Formula & Symmetry & Case & Functional & Remark & Result & experiment \\
\hline
hexagonal Si$_{3}$N$_{4}$(0001) contacted by α-Al(111) & - & - & r2SCAN+rVV10 with HSE06 band edges & this method failed a lab check: a barrier's change between two metals on one substrate & electron barrier 3.79 eV; hole barrier 2.00 eV & - \\
Y$_{2}$RuRh & P4/mmm & - & r2SCAN & - & permittivity at 633 nm (ε1) -1.8; permittivity at 633 nm (ε2) 11 & - \\
Ti4InPN2 & P-6m2 & - & r2SCAN & - & unscreened plasma energy of free electrons 2.76 eV; least unscreened plasma energy over polarisations 2.68 eV; lowest plasmon 15.99 eV; sunlight absorbed by an opaque piece 44 %; daylight through a 10 nm film 22 %; width of hyperbolic range 0.00 eV & - \\
NiPtSb$_{4}$ & P2/m & - & r2SCAN & - & bulk modulus 103 GPa & - \\
LaCu$_{2}$SnN & Cmcm & - & r2SCAN & - & mean interband ε2 from 800 to 2500 nm 18 & - \\
CoAuF5 & C2/c & - & r2SCAN+U & - & theoretical least direct gap 1.25 eV; theoretical band gap with spin-orbit coupling 1.23 eV & - \\
ZrPbO$_{4}$ & I4$_{1}$md & - & MACE-MPA-0+D3(BJ) (machine-learned potential) & - & formation energy -2.24 eV/atom & - \\
Ag$_{2}$CdGeS$_{4}$ & I-42m & electrons in the conduction band & r2SCAN + SOC & - & Seebeck coefficient at 300 K (doping 1e+18 per cm³) -264 μV/K; Seebeck coefficient at 300 K (doping 1e+19 per cm³) -102 μV/K; Seebeck coefficient at 300 K (doping 1e+20 per cm³) -29 μV/K & - \\
a-Al$_{2}$O$_{3}$ & - & Ni in an interstitial position, arithmetic mean over sites & HSE06 & this method failed its lab check; a learned potential made the glass; often metastable & transition level above valence band (+3/+2) -0.06 eV; transition level below conduction band (+3/+2) 5.52 eV & - \\
triclinic Cl8Hg2KRu & P-1 & - & HSE06 & - & theoretical least direct gap 2.26 eV & - \\
Ag$_{2}$TeS$_{3}$ & Cc & F-for-S substitution, 4a (0.26, 0.46, 0.68) & HSE06 & - & transition level above valence band (+1/-1) 1.39 eV; transition level below conduction band (+1/-1) 0.88 eV & - \\
MnRh2Ir8 & C2/m & - & r2SCAN + SOC & - & spin magnetisation 0.16 T & - \\
HgCdS$_{2}$ & P-4m2 & temperature: 300, grain: 50 & Boltzmann equation in PET-OMAD, on a structure that the potential relaxed and DFT didn't & - & share of the lattice thermal conductivity that is tunnelling between modes at 300 K by the Boltzmann equation in a learned potential 5.02 %; share of the heat-carrying phonons' scattering that is by four-phonon collisions at 300 K by the Boltzmann equation in a learned potential 42.8 %; free path beyond which half of the heat is carried at 300 K by the Boltzmann equation in a learned potential 12.3 nm; lattice thermal conductivity along a at 300 K by the Boltzmann equation in a learned potential 1.95 W/(m K); lattice thermal conductivity along b at 300 K by the Boltzmann equation in a learned potential 1.95 W/(m K); lattice thermal conductivity along c at 300 K by the Boltzmann equation in a learned potential 1.35 W/(m K) & - \\
RbBa$_{2}$PuI$_{8}$ & P2/m & - & r2SCAN+U & - & band centre from the valence band top (filled shells, Pu 5f) -0.81 eV; electrons per atom (filled shells, I 5p) 5.6; band centre from the valence band top (filled shells, I 5p) -1.10 eV & - \\
CaEu(OH)$_{2}$Br$_{2}$ & P3m1 & - & r2SCAN & - & net magnetic moment 0.88 μB/atom & - \\
ThPtAl & P-62m & - & r2SCAN with the coupling to phonons & - & Sommerfeld coefficient γ in r2SCAN 2.83 mJ/(mol K²) & - \\
SrAgBi & P-6m2 & - & HSE06 & - & density of states within about 0.2 eV of the Fermi level 0.102 states/eV per atom; shear modulus (Hill average) 19.95 GPa; Young's modulus (Hill average) 51.13 GPa; elastic constant C11 92.73 GPa; elastic constant C12 41.65 GPa; elastic constant C13 9.32 GPa & - \\
GaMo$_{4}$Se$_{8}$ & F-43m & (311)-oriented surface, Se termination above Se, Ga (out of GaMo) and 2 Mo, from the bulk band edges & r2SCAN & - & surface ionization energy 5.26 eV & - \\
LaAg4Ga2 & Cmmm & - & r2SCAN & - & field gradient Vzz (La) 5.29 ×10²¹ V/m²; field gradient's asymmetry (La) 0.27; quadrupole coupling size (La) 26.3 MHz; highest NQR line (La) 5.60 MHz; field gradient Vzz (Ga) 1.99 ×10²¹ V/m²; field gradient's asymmetry (Ga) 0.14 & - \\
LiPr$_{2}$(CN$_{2}$)$_{2}$F$_{3}$ & C2/c & - & r2SCAN shifted to the HSE06 gap & - & refractive index at long wavelengths 1.92; electronic permittivity 3.67; refractive index at 589 nm 1.95; birefringence at long wavelengths 0.463; birefringence at 589 nm 0.506; Abbe number 34 & - \\
Cs$_{2}$NaIrF$_{6}$ & Fm-3m & - & r2SCAN & - & distance to the next valence band 0.00 eV & - \\
Li$_{11}$Ni$_{5}$Ge$_{4}$O$_{17}$F$_{3}$ & P-1 & - & r2SCAN & - & formation energy -1.99 eV/atom & - \\
2H-SiGe & - & +2.4% shear, axes [11-20] and [0001] & r2SCAN & - & theoretical band gap 0.59 eV & Si0.5Ge0.5 (alloy, amorphous): optical gap 1.43 eV (film, hydrogenated a-Si,Ge:H, about 50 at.% Ge, magnetron sputtered, Tauc plot) \\
GaAl5P5As & Cm & at 2 GPa & GFN1-xTB (tight binding) & - & volume 21.0 Å³/atom & - \\
Na$_{3}$Mg$_{2}$NpSe$_{6}$ & C2/m & - & r2SCAN & - & net magnetic moment 0.00 μB/atom & - \\
LaPd$_{6}$Bi & P4/mmm & - & r2SCAN & - & formation energy -0.51 eV/atom & - \\
PaPu$_{2}$F$_{11}$ & Ibam & - & r2SCAN+U & - & sizes of spin moments (with spin-orbit coupling, Pu) 4.12 μB; net spin moment (with spin-orbit coupling) 9.61 μB per formula unit & - \\
NbWS2Se2 & Pm & - & HSE06+D3(BJ) & - & density of states within about 0.4 eV of the Fermi level 0.254 states/eV per atom & - \\
Cu$_{2}$AlF$_{6}$ & Pnnm & - & r2SCAN & - & bulk over shear modulus 2.69; longitudinal sound speed 4.36 km/s; transverse sound speed 2.17 km/s; mean sound speed 2.44 km/s; Debye temperature 315 K; minimum lattice thermal conductivity 0.91 W/(m K) & - \\
LaAuZn$_{2}$Si & Imm2 & - & r2SCAN & - & elastic constant (C11) 161 GPa; elastic constant (C12) 43.0 GPa; elastic constant (C13) 83.3 GPa; elastic constant (C22) 165 GPa; elastic constant (C23) 75.5 GPa; elastic constant (C33) 145 GPa & - \\
CsRuCl$_{6}$ & R-3m & - & r2SCAN+rVV10 & - & electron density of states mass 22 m_e; effective density of conduction states at 300 K 2.6e+21 per cm³; distance to the next conduction band of its spin 0.02 eV; hole mass 2.0 m_e; hole density of states mass 2.1 m_e; effective density of valence states at 300 K 7.4e+19 per cm³ & - \\
cubic GaAs & - & Zn–vacancy complex (Zn$_{Ga}$–V$_{As}$) & HSE06 & the host may rearrange around Zn_Ga–v_As(-2) & transition level above valence band (0/-2) 1.12 eV; transition level below conduction band (0/-2) 0.23 eV & - \\